Al5Ga3Ge4O20 (space group P1) by r²SCAN => hole eff. mass (directional harmonic avg.) 2.900 m_0, median optical transition energy E_med 11.90 eV, energy relative to the composition-weighted average of Ga₂GeO₅ and Al₂GeO₅ in their Pnnm forms 1.912 meV atom⁻¹
tetragonal As4 Hf2 Pd4 Zr1 (space group I-42m) by r²SCAN => hole eff. mass (directional harmonic avg.) 0.268 m_0
triclinic Br2 I1 In1 K1 (space group P1) by LDA => hole eff. mass (directional harmonic avg.) 0.766 m_0
tetragonal Ag1 Ba1 P1 Te4 (space group I-4) by BLYP => hole eff. mass (directional harmonic avg.) 0.485 m_0
La4S2TeSeH4 (space group C2/m) by HSE12 => hole eff. mass (directional harmonic avg.) 0.635 m_0, G_Hill 53.33 GPa, Young's modulus E in the Hill approximation 129.8 GPa, highest zone-center phonon frequency of the computed cell 1096 cm^-1, energy relative to the composition-weighted average of La₂SSeH₂ and La₂STeH₂ in their P-3m1 forms 11.36 meV atom⁻¹, Hill-averaged Poisson ratio 0.217
LaGdO3 (space group P2/c) by PBEsol => hole eff. mass (directional harmonic avg.) 2.277 m_0, G_Hill 45.81 GPa, Young's modulus E in the Hill approximation 123.3 GPa, highest spin moment of any atom 6.841 μB, Hill-averaged Poisson ratio 0.345, longitudinal acoustic velocity (polycrystalline average) 5.025 km s⁻¹
monoclinic Ca4 S7 Se1 Si2 (space group Pm) by r2SCAN+D3(BJ) => hole eff. mass (directional harmonic avg.) 1.045 m_0
C4H12F4O2Te2Pb2 (space group P-1), at 4.5 GPa by SG4 => hole eff. mass (directional harmonic avg.) 1.668 m_0
cubic Cu3 Li1 Te4 Zr1 (space group P-43m) by AM05 => hole eff. mass (directional harmonic avg.) 0.428 m_0, G_Hill 13.29 GPa, Young's modulus E in the Hill approximation 35.81 GPa, c11 60.18 GPa, c12 28.35 GPa
Mg2C3 (space group Pnnm), +2% biaxial strain in the (001) plane by LMBJ (remark: doubtful) => hole eff. mass (directional harmonic avg.) 1.374 m_0
monoclinic S2 Se1 Y2 (space group C2/m) by TASK => hole eff. mass (directional harmonic avg.) 0.652 m_0
monoclinic Ge3 Mn1 S1 Se3 (space group Cm) by r²SCAN (remark: not the ground state) => hole eff. mass (directional harmonic avg.) 0.230 m_0, highest spin moment of any atom 4.435 μB
CdZn2Se2Te (space group P3m1) by TASK => hole eff. mass (directional harmonic avg.) 0.400 m_0
orthorhombic B6 C1 Na1 (space group Amm2), +2% (001) biaxial strain by PBEsol (remark: doubtful) => hole eff. mass (directional harmonic avg.) 0.606 m_0
orthorhombic Br4 Li2 Mg1 (space group Cmmm) by LDA => hole eff. mass (directional harmonic avg.) 0.765 m_0
monoclinic B1 Cu1 S2 (space group P2₁), ε_[001] = -0.75%, uniaxial by mBJ (remark: doubtful) => hole eff. mass (directional harmonic avg.) 2.078 m_0